Simulation summary

crystal	symmetry	case	theory	remark	result
HfCuNi	I4mm	on the lattice of HfPdNi	r2SCAN+rVV10	-	average DOS within approximately ±0.2 eV of the Fermi level 0.379 states/eV per atom; avg. Fermi velocity v_F 4.985 10⁵ m/s; polarization-averaged intraband plasma energy 4.294 eV; basal-plane Drude plasma energy ħω_p 4.559 eV; Drude plasma frequency for light polarized along c 3.708 eV; product of resistivity and electron mean free path, averaged over directions 14.56 10⁻¹⁶ Ω m²
Np2AmO6	P-3m1	-	r2SCAN	-	atomic volume 13.2 Å3/atom
hexagonal Ru (0001) contact on tetragonal HgCdTe2 (100) [zincblende (110)]	-	-	r2SCAN+rVV10 with HSE06 band edges	this method failed a lab check: a barrier's change between two metals on one substrate	φ_Bn -0.53 eV; φ_Bp 0.97 eV
KLiMnI4	I-4	-	r2SCAN+U+rVV10	-	total magnetic moment per atom 0.00 Bohr magnetons per atom